{"formula": "Ca6Ga2N", "sg": "Fm-3m, no. 225", "xc": "r²SCAN", "lowest plasmon energy [eV]": 1.09, "transparency bandwidth above the plasmon resonance [eV]": 0.00, "solar absorptance at zero transmittance [%]": 56, "light transmittance τv of a 10 nm layer [%]": 36, "mean imaginary dielectric constant ε₂ due to interband transitions at wavelengths of 800 to 2500 nm": 4.2}